DFT results

NiBa₂N₂ in I4/mmm by r2SCAN (remark: without LO-TO splitting) → highest phonon wavenumber at q = 0 (without LO–TO splitting) 731 cm-1